## FeCo3B2 [Fmm2]
DFT-PBEsol results
remark: doubtful: the cell and its end members may not have kept one structure
mixing energy relative to Fe₂B and Co₂B in the I4/mcm structure: 2.211 meV atom⁻¹